Computed values

Ba6BiI5 (C2/m) was studied in r²SCAN+rVV10, where its electrons per atom (filled shells, Ba 5p) equals 6.0, its band centre from the Fermi level (filled shells, Ba 5p) equals -15.17 eV, its electrons per atom (filled shells, Bi 6s) equals 1.8, its band centre from the Fermi level (filled shells, Bi 6s) equals -10.65 eV, its electrons per atom (filled shells, Bi 6p) equals 4.9 and its band centre from the Fermi level (filled shells, Bi 6p) equals -2.20 eV. C8H32Mg2N2O24 (P-1) was studied in r²SCAN+rVV10, where its electrons per atom (filled shells, O 2p) equals 5.0 and its band centre from the valence band top (filled shells, O 2p) equals -3.45 eV. TiMnCoSi (F-43m) was studied in r²SCAN, where its electrons per atom (filled shells, Si 3p) equals 3.1 and its band centre from the valence band top (filled shells, Si 3p) equals -4.33 eV. Within r²SCAN+rVV10, SiH2 (P21/m) is found to have an electrons per atom (filled shells, Si 3p) of 2.7, a band centre from the valence band top (filled shells, Si 3p) of -1.83 eV, an electrons per atom (filled shells, H 1s) of 1.1 and a band centre from the valence band top (filled shells, H 1s) of -3.30 eV. Within r²SCAN, MgNbZnIn (Pmmm) is found to have an electrons per atom (filled shells, In 5p) of 2.8 and a band centre from the Fermi level (filled shells, In 5p) of -3.24 eV. Mn3Sn(PO4)6 (P1) was studied in r²SCAN+U, where its electrons per atom (filled shells, Mn 3d) equals 4.7, its band centre from the valence band top (filled shells, Mn 3d) equals -4.11 eV, its electrons per atom (filled shells, Sn 5s) equals 0.6, its band centre from the valence band top (filled shells, Sn 5s) equals -8.56 eV, its electrons per atom (filled shells, Sn 5p) equals 0.9 and its band centre from the valence band top (filled shells, Sn 5p) equals -5.84 eV. CaFe2(PO4)2 (C2/c) was studied in r²SCAN+U, where its electrons per atom (filled shells, Fe 3d) equals 6.2, its band centre from the valence band top (filled shells, Fe 3d) equals -3.36 eV, its electrons per atom (filled shells, P 3p) equals 1.0, its band centre from the valence band top (filled shells, P 3p) equals -6.61 eV, its electrons per atom (filled shells, O 2p) equals 5.1 and its band centre from the valence band top (filled shells, O 2p) equals -4.40 eV. La2Ni4AgAs3 (P-4m2) was studied in r²SCAN, where its electrons per atom (filled shells, Ag 4d) equals 9.8, its band centre from the Fermi level (filled shells, Ag 4d) equals -5.49 eV, its electrons per atom (filled shells, As 4s) equals 1.6, its band centre from the Fermi level (filled shells, As 4s) equals -11.70 eV, its electrons per atom (filled shells, As 4p) equals 3.8 and its band centre from the Fermi level (filled shells, As 4p) equals -3.95 eV. Within r²SCAN+rVV10, C20H20S4Sn (I-4) is found to have an electrons per atom (filled shells, Sn 5s) of 1.0, a band centre from the valence band top (filled shells, Sn 5s) of -7.71 eV, an electrons per atom (filled shells, Sn 5p) of 1.8, a band centre from the valence band top (filled shells, Sn 5p) of -3.44 eV, an electrons per atom (filled shells, C 2p) of 3.2 and a band centre from the valence band top (filled shells, C 2p) of -4.47 eV. Cs5NbO4F2 (Amm2) was studied in r²SCAN+rVV10, where its electrons per atom (filled shells, F 2p) equals 5.8 and its band centre from the valence band top (filled shells, F 2p) equals -1.71 eV. Within r²SCAN, LaAuOS (P21) is found to have an electrons per atom (filled shells, La 5d) of 1.3, a band centre from the valence band top (filled shells, La 5d) of -3.25 eV, an electrons per atom (filled shells, La 4f) of 0.2, a band centre from the valence band top (filled shells, La 4f) of -2.51 eV, an electrons per atom (filled shells, Au 5d) of 9.5 and a band centre from the valence band top (filled shells, Au 5d) of -2.88 eV. Within r²SCAN, LaP2 (Cc) is found to have an electrons per atom (filled shells, La 5d) of 2.0, a band centre from the valence band top (filled shells, La 5d) of -2.98 eV, an electrons per atom (filled shells, La 4f) of 0.2, a band centre from the valence band top (filled shells, La 4f) of -1.47 eV, an electrons per atom (filled shells, P 3p) of 3.6 and a band centre from the valence band top (filled shells, P 3p) of -2.81 eV. C18H10N4 (C2/c) was studied in r²SCAN+rVV10, where its electrons per atom (filled shells, C 2p) equals 2.7, its band centre from the valence band top (filled shells, C 2p) equals -4.96 eV, its electrons per atom (filled shells, H 1s) equals 0.7, its band centre from the valence band top (filled shells, H 1s) equals -5.79 eV, its electrons per atom (filled shells, N 2p) equals 3.5 and its band centre from the valence band top (filled shells, N 2p) equals -3.48 eV. Within r²SCAN, LaRh2GeP (P4/nmm) is found to have an electrons per atom (filled shells, La 5d) of 2.2, a band centre from the Fermi level (filled shells, La 5d) of -2.92 eV, an electrons per atom (filled shells, La 4f) of 0.2, a band centre from the Fermi level (filled shells, La 4f) of -2.14 eV, an electrons per atom (filled shells, Rh 4d) of 8.3 and a band centre from the Fermi level (filled shells, Rh 4d) of -3.04 eV. Within r²SCAN+U, K2TlPuBr6 (P21/c) is found to have an electrons per atom (filled shells, K 3p) of 6.0, a band centre from the valence band top (filled shells, K 3p) of -12.92 eV, an electrons per atom (filled shells, Tl 6s) of 1.9, a band centre from the valence band top (filled shells, Tl 6s) of -3.81 eV, an electrons per atom (filled shells, Tl 6p) of 0.8 and an electrons per atom (filled shells, Pu 6d) of 1.9. Within r²SCAN, Y4Ag3Al (P4/mmm) is found to have an electrons per atom (filled shells, Y 4d) of 2.1, a band centre from the Fermi level (filled shells, Y 4d) of -1.95 eV, an electrons per atom (filled shells, Ag 4d) of 9.7, a band centre from the Fermi level (filled shells, Ag 4d) of -5.25 eV, an electrons per atom (filled shells, Al 3p) of 2.3 and a band centre from the Fermi level (filled shells, Al 3p) of -2.03 eV. Within r²SCAN, Mg2InGa (P4/mmm) is found to have an electrons per atom (filled shells, In 5s) of 1.4, a band centre from the Fermi level (filled shells, In 5s) of -5.48 eV, an electrons per atom (filled shells, In 5p) of 2.7, a band centre from the Fermi level (filled shells, In 5p) of -3.09 eV, an electrons per atom (filled shells, Ga 4s) of 1.5 and a band centre from the Fermi level (filled shells, Ga 4s) of -5.94 eV. RhAs2 (Pnnm) was studied in r²SCAN, where its electrons per atom (filled shells, Rh 4d) equals 8.2, its band centre from the Fermi level (filled shells, Rh 4d) equals -3.06 eV, its electrons per atom (filled shells, As 4s) equals 1.7, its band centre from the Fermi level (filled shells, As 4s) equals -11.22 eV, its electrons per atom (filled shells, As 4p) equals 3.3 and its band centre from the Fermi level (filled shells, As 4p) equals -3.63 eV. Within r²SCAN, Rh(SO4)F (P-1) is found to have an electrons per atom (filled shells, Rh 4d) of 7.2, a band centre from the valence band top (filled shells, Rh 4d) of -2.18 eV, an electrons per atom (filled shells, S 3p) of 1.2, a band centre from the valence band top (filled shells, S 3p) of -7.75 eV, an electrons per atom (filled shells, O 2p) of 4.8 and a band centre from the valence band top (filled shells, O 2p) of -4.59 eV. Li2Th(AsO4)2 (P21/c) was studied in r²SCAN, where its electrons per atom (filled shells, Th 6d) equals 1.3, its band centre from the valence band top (filled shells, Th 6d) equals -3.01 eV, its electrons per atom (filled shells, Th 5f) equals 0.6, its band centre from the valence band top (filled shells, Th 5f) equals -1.81 eV, its electrons per atom (filled shells, As 4s) equals 0.5 and its band centre from the valence band top (filled shells, As 4s) equals -7.69 eV. RbKZn2Cl6 (C2/c) was studied in r²SCAN+rVV10, where its electrons per atom (filled shells, Rb 4p) equals 6.0, its band centre from the valence band top (filled shells, Rb 4p) equals -8.48 eV, its electrons per atom (filled shells, K 3p) equals 6.0, its band centre from the valence band top (filled shells, K 3p) equals -11.35 eV, its electrons per atom (filled shells, Zn 3d) equals 10 and its band centre from the valence band top (filled shells, Zn 3d) equals -4.77 eV. CeAc4N5 (I4) was studied in r²SCAN, where its electrons per atom (filled shells, Ac 5f) equals 0.3, its band centre from the Fermi level (filled shells, Ac 5f) equals -2.52 eV, its electrons per atom (filled shells, N 2p) equals 3.9 and its band centre from the Fermi level (filled shells, N 2p) equals -2.48 eV. Zn2AlO2N (Cmc21) was studied in r²SCAN, where its electrons per atom (filled shells, N 2p) equals 4.8 and its band centre from the valence band top (filled shells, N 2p) equals -1.76 eV. ScZr2Pd9 (P4/mmm) was studied in r²SCAN, where its electrons per atom (filled shells, Sc 3d) equals 1.7, its band centre from the Fermi level (filled shells, Sc 3d) equals -2.73 eV, its electrons per atom (filled shells, Zr 4d) equals 2.8, its band centre from the Fermi level (filled shells, Zr 4d) equals -3.25 eV, its electrons per atom (filled shells, Pd 4d) equals 9.3 and its band centre from the Fermi level (filled shells, Pd 4d) equals -3.18 eV. V2CP MAX phase was studied in r²SCAN, where its electrons per atom (filled shells, V 3d) equals 3.9, its band centre from the Fermi level (filled shells, V 3d) equals -3.23 eV, its electrons per atom (filled shells, C 2p) equals 3.3, its band centre from the Fermi level (filled shells, C 2p) equals -4.71 eV, its electrons per atom (filled shells, P 3p) equals 3.6 and its band centre from the Fermi level (filled shells, P 3p) equals -4.53 eV. Within r²SCAN+rVV10, BaLa2S4 (Pnma) is found to have an electrons per atom (filled shells, Ba 5p) of 6.0, a band centre from the valence band top (filled shells, Ba 5p) of -11.89 eV, an electrons per atom (filled shells, La 5d) of 1.8, an electrons per atom (filled shells, La 4f) of 0.2, a band centre from the valence band top (filled shells, La 4f) of -0.96 eV and an electrons per atom (filled shells, S 3p) of 4.9. Sr2In3 (Fdd2) was studied in r²SCAN, where its electrons per atom (filled shells, In 5s) equals 1.3, its band centre from the Fermi level (filled shells, In 5s) equals -5.11 eV, its electrons per atom (filled shells, In 5p) equals 2.5 and its band centre from the Fermi level (filled shells, In 5p) equals -1.81 eV. Within r²SCAN+U, LuCo(CO3)2 (R-3) is found to have an electrons per atom (filled shells, Lu 5d) of 1.1, a band centre from the valence band top (filled shells, Lu 5d) of -7.50 eV, an electrons per atom (filled shells, Lu 4f) of 14, a band centre from the valence band top (filled shells, Lu 4f) of -5.75 eV, an electrons per atom (filled shells, Co 3d) of 7.9 and a band centre from the valence band top (filled shells, Co 3d) of -0.79 eV. RbHSO4 (Pc) was studied in r²SCAN, where its electrons per atom (filled shells, Rb 4p) equals 6.0, its band centre from the valence band top (filled shells, Rb 4p) equals -7.99 eV, its electrons per atom (filled shells, H 1s) equals 0.4, its band centre from the valence band top (filled shells, H 1s) equals -8.41 eV, its electrons per atom (filled shells, S 3p) equals 1.3 and its band centre from the valence band top (filled shells, S 3p) equals -5.97 eV. CuAs2Cl (R3m) was studied in r²SCAN+rVV10, where its electrons per atom (filled shells, Cu 3d) equals 9.7, its band centre from the valence band top (filled shells, Cu 3d) equals -1.50 eV, its electrons per atom (filled shells, As 4s) equals 1.8, its band centre from the valence band top (filled shells, As 4s) equals -10.56 eV, its electrons per atom (filled shells, As 4p) equals 3.2 and its electrons per atom (filled shells, Cl 3p) equals 5.6. Within r²SCAN, MgIn2Sn2 (P4/mbm) is found to have an electrons per atom (filled shells, Sn 5p) of 2.8 and a band centre from the Fermi level (filled shells, Sn 5p) of -3.04 eV. Within r²SCAN, Ba2Pt8P (Amm2) is found to have an electrons per atom (filled shells, Ba 5p) of 6.0, a band centre from the Fermi level (filled shells, Ba 5p) of -12.65 eV, an electrons per atom (filled shells, Pt 5d) of 9.0, a band centre from the Fermi level (filled shells, Pt 5d) of -3.06 eV, an electrons per atom (filled shells, P 3p) of 3.5 and a band centre from the Fermi level (filled shells, P 3p) of -5.51 eV.